DFT results

Compound  Space group  Case  Functional  Remark  Result
I41md NbAs(101) on Ibam SiSe2(010)  -  -  r²SCAN+rVV10  this method failed a lab check: work of separation  separation work 1.03 J/m²
ruthenium tungsten oxide Ru2WO6  P2/c, no. 13  -  r²SCAN  -  net magnetization 0.00 μB per atom
Pb2CdSeTe2  Imm2  (010) surface, 12.4 Å film  r²SCAN  -  valence band maximum below the vacuum level 4.51 eV
Zr-Pt-Cu compound Zr2Pt9Cu  P4/mmm, no. 123  -  r²SCAN  -  single-crystal elastic constant C11 324 GPa; single-crystal elastic constant C12 189 GPa; single-crystal elastic constant C13 200 GPa; single-crystal elastic constant C33 317 GPa; single-crystal elastic constant C44 113 GPa; single-crystal elastic constant C66 99.1 GPa
potassium molybdenum bromide K2MoBr6  I4/m, no. 87  -  HSE  -  highest Mo on-site moment magnitude within atom-centered spheres 1.53 μB
lanthanum nickel platinum carbide La2NiPtC  P4/mmm, no. 123  -  r²SCAN  -  average partial charge on lanthanum by Bader partitioning 1.57 e; average partial charge on nickel by Bader partitioning -0.14 e; average partial charge on platinum by Bader partitioning -1.54 e; average partial charge on carbon by Bader partitioning -1.47 e
iron indium sulfide Fe3In2S2  R-3m, no. 166  -  r²SCAN  -  imaginary part of the interband dielectric function at 3 eV 7.9; imaginary part of the interband dielectric function at 5 eV 6.8
Mg-Pd-Bi compound Mg6PdBi3  P21/m, no. 11  -  r²SCAN+rVV10  -  bandgap calculated with spin–orbit coupling (SOC) 0.00 eV